compound, space group, theory, result
tetragonal AgAuCuPt, "P4mm, tetragonal", r2SCAN, energy above the hull (EAH) 40 meV/atom; E_coh per atom 4.06 eV atom⁻¹; Fermi-level density of states 0.32 per eV per atom; γ_bare 2.96 mJ/(mol K²); ρ_calc 15.25 g/cc; formation energy per atom including spin-orbit coupling -0.083 eV atom⁻¹
ZrMnGe, Pnma, r2SCAN, energy above the hull (EAH) 6 meV/atom; E_coh per atom 4.97 eV atom⁻¹; Fermi-level density of states 0.26 per eV per atom; γ_bare 1.83 mJ/(mol K²); ρ_calc 7.10 g/cc
Sc2Zn6Sn3, P-62m, r2SCAN, energy above the hull (EAH) 145 meV/atom; E_coh per atom 2.58 eV atom⁻¹; Fermi-level density of states 0.22 per eV per atom; γ_bare 5.7 mJ/(mol K²); ρ_calc 6.53 g/cc; formation energy per atom including spin-orbit coupling -0.156 eV atom⁻¹
LaPdAuZn, R3m, r2SCAN, energy above the hull (EAH) 35 meV/atom; E_coh per atom 3.98 eV atom⁻¹; Fermi-level density of states 0.48 per eV per atom; γ_bare 4.52 mJ/(mol K²); ρ_calc 9.84 g/cc; formation energy per atom including spin-orbit coupling -0.753 eV atom⁻¹
monoclinic LaMg3Pt, "P21/m, monoclinic", r2SCAN, energy above the hull (EAH) 56 meV/atom; E_coh per atom 3.50 eV atom⁻¹; Fermi-level density of states 0.46 per eV per atom; γ_bare 5.45 mJ/(mol K²); ρ_calc 5.68 g/cc; formation energy per atom including spin-orbit coupling -0.541 eV atom⁻¹
tetragonal Co3Si, "I4/mcm, tetragonal", r2SCAN, energy above the hull (EAH) 107 meV/atom; E_coh per atom 4.85 eV atom⁻¹; Fermi-level density of states 0.75 per eV per atom; γ_bare 7.04 mJ/(mol K²); ρ_calc 8.03 g/cc
SrMgAg2Al, I-4m2, r2SCAN, energy above the hull (EAH) 36 meV/atom; E_coh per atom 2.79 eV atom⁻¹; Fermi-level density of states 0.55 per eV per atom; γ_bare 6.45 mJ/(mol K²); ρ_calc 5.04 g/cc
Nb3SeS3, P63/m, r2SCAN, energy above the hull (EAH) 38 meV/atom; E_coh per atom 5.58 eV atom⁻¹; Fermi-level density of states 0.44 per eV per atom; γ_bare 7.28 mJ/(mol K²); ρ_calc 5.24 g/cc
tetragonal MgMnO6Ta, "P42nm, tetragonal", r²SCAN+U, energy above the hull (EAH) 144 meV/atom; Fermi-level density of states 0.33 per eV per atom; γ_bare 6.93 mJ/(mol K²); ρ_calc 6.19 g/cc; formation energy per atom including spin-orbit coupling -2.447 eV atom⁻¹
tetragonal Cu4RhZn5, "P4/mmm, tetragonal", r2SCAN, energy above the hull (EAH) 25 meV/atom; E_coh per atom 3.02 eV atom⁻¹; Fermi-level density of states 0.26 per eV per atom; γ_bare 6.1 mJ/(mol K²); ρ_calc 8.99 g/cc
hexagonal Ga3La3Pt2, "P-62m, hexagonal", r2SCAN, energy above the hull (EAH) 160 meV/atom; E_coh per atom 4.85 eV atom⁻¹; Fermi-level density of states 0.69 per eV per atom; γ_bare 12.96 mJ/(mol K²); ρ_calc 8.76 g/cc; formation energy per atom including spin-orbit coupling -0.868 eV atom⁻¹
CrPdAu2, Fm-3m, r2SCAN, energy above the hull (EAH) 34 meV/atom; E_coh per atom 3.72 eV atom⁻¹; Fermi-level density of states 0.43 per eV per atom; γ_bare 4.04 mJ/(mol K²); ρ_calc 13.87 g/cc; formation energy per atom including spin-orbit coupling -0.115 eV atom⁻¹